crystal & symmetry & case & theory & remark & result \\
\hline
Mg$_{4}$VO$_{5}$ & P-3m1 & - & r2SCAN+U & - & shear modulus μ 128 GPa; E-modulus 308 GPa \\
HfZrO4 & Cmmm & La on Zr's site & DFT-HSE06 & further charges may be stable & charge-state transition level (+1/−1) referenced to the VBM 0.36 eV; charge-state transition level (+1/−1) under the CBM 4.94 eV \\
Ca$_{3}$In$_{2}$Ga & P-3m1 & - & DFT-r2SCAN & - & bare conduction-electron plasma energy E$_{p}$ 6.19 eV; ħω of the lowest plasmon 10.85 eV; plasmonic FOM (−Re ε/Im ε) at 633 nm 1.1; absorptance averaged over the solar spectrum in the opaque limit 32 %; T$_{vis}$ of a 10 nm film 41 %; bandwidth of hyperbolic dispersion 0.00 eV \\
RhAl3 & P63/mmc & - & DFT-r2SCAN & - & shear modulus μ 69 GPa; E-modulus 178 GPa \\
HfNb$_{3}$CN$_{3}$ & P3m1 & on the lattice of HfZr3CN3 & r2SCAN+SOC & - & DOS near E$_{F}$ (about ±0.2 eV) 0.355 states/eV per atom \\
Ag$_{2}$BeSnSe$_{4}$ & I-4 & $\mathrm{Ag_{Sn}}$ defect, in the growth that favours it most & r2SCAN+rVV10 with HSE06 band edges & - & formation energy (charge -2, Fermi level at VBM) 3.39 eV; formation energy (charge -3, Fermi level at VBM) 5.06 eV \\
BaCa$_{2}$(AsO$_{4}$)$_{2}$ & R-3 & - & DFT-r2SCAN & - & ab-plane effective electron mass 0.47 m_0; c-axis electron effective mass 0.46 m_0 \\
LiPuO$_{2}$ & P2$_{1}$/c & - & DFT-r2SCAN & - & electron mass 5° off the [10−1] direction 1.2 m_0; electron effective mass along [010] 6.5 m_0; electron mass 2° off the [101] direction 8.8 m_0 \\
Ca$_{3}$Ni$_{6}$Ge$_{2}$ & Im-3m & - & DFT-r2SCAN & - & mean Ca Bader volume 13.6 Å^3; mean Ni Bader volume 15.0 Å^3; mean Ge Bader volume 19.9 Å^3 \\
SrHg$_{2}$Mg$_{2}$ & I4/mmm & - & DFT-PBEsol & - & volume 25.8 Å^3/atom \\
CsBiS$_{2}$ & R3m & - & DFT-r2SCAN & - & lowest ω$_{opt}$(Γ) (< 0 if imaginary) 36.58 1/cm \\
Ag$_{2}$In$_{2}$Te$_{3}$S & C2 & - & HSE06, with r2SCAN's spin-orbit correction & - & calculated absorber band gap in the cell 0.95 eV \\
CaY$_{2}$F$_{8}$ & Fmm2 & - & DFT-r2SCAN & - & calculated E$_{g}$ of the non-polar reference phase 8.20 eV \\
Cu$_{2}$O(SeO$_{3}$) & P2$_{1}$/c & at 600 K & DFT-r2SCAN & - & a-axis lattice thermal conductivity of a single 100 nm grain 1.7 W m-1 K-1; single-grain lattice thermal conductivity κ$_{l}$ (b axis, 100 nm grain) 2.0 W m-1 K-1; intragrain lattice thermal conductivity along c for a grain size of 100 nm 1.4 W m-1 K-1 \\
NaBaP$_{3}$O$_{9}$ & P2$_{1}$2$_{1}$2$_{1}$ & $\mathrm{N_{O}}$ defect, site 4a at 0.08 0.4 0.78, in the growth that favours it most & r2SCAN with HSE06 band edges & - & formation energy (charge 0, Fermi level at VBM) 2.15 eV; formation energy (charge -1, Fermi level at VBM) 4.66 eV \\
SbP4O12 & P-1 & - & DFT-r2SCAN & - & formation energy from the elements -2.03 eV/atom \\
SrSb$_{2}$O$_{4}$ & C2/m & n-type carriers & HSE06 + SOC & - & maximum power factor per unit relaxation time (PF/τ) for Seebeck magnitudes ≥ 100 μV/K at room temperature 9.7 ×10¹⁰ W/(m K² s) \\
C$_{12}$H$_{16}$CaN$_{12}$O$_{16}$Rb$_{2}$ & C2/m & - & r2SCAN+rVV10 & - & Ca quadrupolar coupling constant C$_{Q}$ (absolute value) 1.95 MHz; highest ν$_{NQR}$(Ca) 0.398 MHz \\
Ta$_{2}$NbAl$_{2}$ & P4/mbm & (100) surface plane, 13.9 Å film & DFT-PBEsol & - & E$_{vac}$ − E$_{F}$ 4.41 eV \\
Ta$_{3}$B$_{2}$(111)/HgCdO$_{2}$(11-1) & - & - & r2SCAN+rVV10 & - & shortest nearest-neighbor distance across the interface 1.82 Å; dipole potential step across the interface 0.18 eV \\
wurtz-stannite Ag$_{2}$ZnSiS$_{4}$ & - & $\mathrm{N_{S}}$ defect, site 2a at 0 0.65 0.32 & r2SCAN with HSE06 band edges & - & no. of unpaired electrons for defect charge 0 1; no. of unpaired electrons for defect charge -1 0.00 \\
MoFeRhPt & I-4m2 & - & DFT-r2SCAN & - & color coordinate L* 83; CIE a* 0.00; b* coordinate in CIELAB colour space 0.00; CIELAB chroma C* 1 \\
Cs$_{4}$Mg$_{3}$F$_{10}$ & Cmce & - & DFT-r2SCAN & - & strongest IR peak position 473 1/cm; integrated IR intensity (strongest peak) 732 km/mol; summed IR intensity ΣI_IR 3619 km/mol; largest ω$_{LO}$ among the polar modes 544 1/cm \\
glassy Hf$_{0.61}$Sc$_{0.39}$O$_{x}$ & - & - & r2SCAN+rVV10 & a learned potential made the glass & mass density 7.425 g/cc; E-modulus 139.664 GPa; average number of nearest neighbors per cation 6.144; average distance between bonded atoms 2.098 Å; formation energy relative to the pure elements -3.751 eV/atom \\